DFT results

hybrid DFT (HSE06) predicts that Zr3Ba8Sb4O24 (space group P-3m1) has a calculated E_gap of 3.91 eV.
DFT (r2SCAN) gives Sn3Fe3Mn2 (space group Pmmm) a net magnetization of 1.86 μB per atom.
hybrid DFT (HSE06) gives Cl on Te's site next to a vacancy of Te in zinc-blende CdTe (space group F-43m) (remark: the host may rearrange around Cl_Te–v_Te(-1)) a complex binding energy (Cl_Te^{•} + Va_Te^{×} + 2 e⁻ → (Cl_Te-Va_Te)′, positive means attraction) of 0.50 eV.
r2SCAN+U gives LaBiO3 (space group C2/m) a formation energy from the elements of -2.61 eV/atom.